Simulation summary

compound & symmetry & theory & bulk modulus [GPa] \\
\hline
Cu₆AlGa & P6̄m2 & PET-MAD-S 1.6 (machine-learned potential) & 130 \\
Sc6ZnAl5 & Cmmm & r²SCAN & 82 \\